First-principles data

Compound	Space group	Case	Functional	Result
ordered CuGa0.5Al0.5O2	#187	-	DFT (PBEsol)	lowest optical phonon at the zone centre (negative if imaginary) 35.56 cm⁻¹; mean electronic relative permittivity 5.883; mean lattice thermal conductivity at 300 K 29.43 W/(m K); lattice thermal conductivity along the c axis at 300 K 35.81 W/(m K); mean lattice thermal conductivity at 300 K with a single isotope of each element 29.87 W/(m K); long-wavelength refractive index (mean over directions) 2.425
ordered Hf0.25Ti0.75O2	#6	-	DFT (PBEsol)	lowest optical phonon at the zone centre (negative if imaginary) 25.85 cm⁻¹; mean electronic relative permittivity 3.958; long-wavelength refractive index (mean over directions) 1.989
Al1 As1 B5 P5	#6	-1% uniaxial strain along [010]	PET-OMat-S (machine-learned potential)	lowest optical phonon at the zone centre (negative if imaginary) 70.11 cm⁻¹
Ag1 Ga3 Sc2	#156	-	DFT (PBEsol)	lowest optical phonon at the zone centre (negative if imaginary) 104.2 cm⁻¹; resistivity from phonons at 300 K (in the basal plane) 20.25 μΩ cm; resistivity from phonons at 300 K (along c) 57.61 μΩ cm; electron-phonon coupling constant λ 0.157; electrons' mean free path at 300 K 12.13 nm
Bi1 Pb2 Sb1 Se5	#8	-	DFT (r2SCAN)	lowest optical phonon at the zone centre (negative if imaginary) -75.86 cm⁻¹
As1 Ba4	#221	-	SevenNet-0 (machine-learned potential)	lowest optical phonon at the zone centre (negative if imaginary) 31.42 cm⁻¹
gray antimony (Sb)	-	+2.25% shear strain between [1-100] and [0001]	DFT (LDA)	lowest optical phonon at the zone centre (negative if imaginary) 96.84 cm⁻¹
In1 La1 Sn1 Sr1	#216	-	PET-OMat-S (machine-learned potential)	lowest optical phonon at the zone centre (negative if imaginary) 85.22 cm⁻¹